Calculated properties

* rhombohedral MnNbI6 in #146: r2SCAN+U+rVV10 (remark: the magnetic order is undecided) maximum local magnetic moment 4.60 Bohr magnetons, saturation magnetization 0.24 T, ferromagnetic stabilization energy relative to the lowest competing magnetic order -7 meV per magnetic atom